Simulation summary

Ca2PbSb2 (space group Immm) / PBEsol / unit-cell volume (10 atoms) 292.9 Å³ / volume per atom 29.29 Å³